Calculated properties

Ga5InN6 in P3m1 by GGA-PBE => volume of the conventional unit cell (12 atoms) 149.3 Å³, volume per atom 12.44 Å³
orthorhombic GeS in Pnma by LDA => volume of the conventional unit cell (Z = 4) 151.7 Å³
Ge₂H₆BrCl in Cm by r2SCAN+D4 => volume of the conventional unit cell 337.8 Å³, number of formula units Z 2, volume per atom 16.89 Å³
Sr3Rh7Zn2 in R-3m by r²SCAN => volume of the conventional unit cell (hexagonal axes) 650.9 Å³, number of atoms in the cell 36
Cs₄Ni₂O₅ in C2/m by r²SCAN => volume of the conventional unit cell 532.6 Å³, number of atoms in the cell 22
CaScIn in Pnma by r²SCAN => volume of the conventional unit cell 336.8 Å³, number of atoms in the cell 12
wurtzite HgS in P6₃mc by PET-MAD-S 1.6 (machine-learned potential) => volume of the conventional unit cell 104.7 Å³, number of formula units Z 2, volume per atom 26.18 Å³
Ni2Pt in Immm by r²SCAN => volume of the conventional unit cell 73.92 Å³, number of atoms in the cell 6
CaAl₃P₃ in R3m by r²SCAN => volume of the conventional unit cell (hexagonal axes, 21 atoms) 445.0 Å³, volume per atom 21.19 Å³
Fe₃Pd₃Mn₂ in Pmmm by r²SCAN (remark: not the ground state) => volume of the conventional unit cell 112.7 Å³, number of atoms in the cell 8, volume per atom 14.09 Å³
PbTa₇O₉ in P4/mmm by GGA-PBEsol => volume of the conventional unit cell 213.4 Å³, number of formula units Z 1
HoCd₂ in P6/mmm by r²SCAN => volume of the conventional unit cell 71.31 Å³, number of atoms in the cell 3